First-principles data

r²SCAN gives La4Ag3AuTe8 (P1) a cell volume of 484.5 Å³ and a number of formula units Z of 1.
PET-MAD-S 1.6 (machine-learned potential) gives AlTa2W8 (C2/m) a cell volume (22 atoms) of 355.7 Å³ and a volume per atom of 16.17 Å³.
GGA-PBEsol gives ScGaCO (R-3m, no. 166) a cell volume (hexagonal axes) of 283.1 Å³ and a number of formula units Z of 6.
r²SCAN predicts that CaBiTe2 (R-3m, no. 166) has a cell volume (hexagonal axes, Z = 3) of 406.1 Å³ and a volume per atom of 33.84 Å³.
r²SCAN gives Na3RhSi (P4/nmm, no. 129) a cell volume (10 atoms) of 259.2 Å³ and a volume per atom of 25.92 Å³.
r²SCAN+rVV10 predicts that hcp Sc (P63/mmc, no. 194) has a cell volume of 49.50 Å³ and a number of atoms in the cell of 2.
GGA-PBE gives Cs2S (Fm-3m, no. 225) a cell volume (12 atoms) of 557.1 Å³ and a volume per atom of 46.43 Å³.
r²SCAN+rVV10 gives Ba6Bi4O (P4/mnc, no. 128) a cell volume (22 atoms) of 856.5 Å³ and a volume per atom of 38.93 Å³.
SevenNet-0 (machine-learned potential) predicts that SiO2 (I-4) has a cell volume of 400.7 Å³ and a number of formula units Z of 8.
r²SCAN+D3(BJ) predicts that Mo4SSe6Te (Cm, no. 8) has a cell volume of 499.5 Å³, a number of formula units Z of 2 and a volume per atom of 20.81 Å³.
DFT-LDA gives cinnabar-type HgTe a cell volume of 171.2 Å³ and a number of atoms in the cell of 6.
WC gives cubic perovskite SrRuO3 a cell volume (5 atoms) of 60.41 Å³.
MACE-MPA-0 (machine-learned potential) gives Ni (P63/mmc, no. 194) a cell volume (4 atoms) of 43.64 Å³.
PW91 predicts that KNaTa2O6 (R3, no. 146) has a cell volume (hexagonal axes) of 435.8 Å³ and a number of atoms in the cell of 30.
r²SCAN gives TeO3 (P-1, no. 2) a cell volume of 234.6 Å³, a number of formula units Z of 4 and a volume per atom of 14.66 Å³.
r²SCAN gives ZrIrGa2 (Cmcm, no. 63) a cell volume of 265.8 Å³, a number of atoms in the cell of 16 and a volume per atom of 16.61 Å³.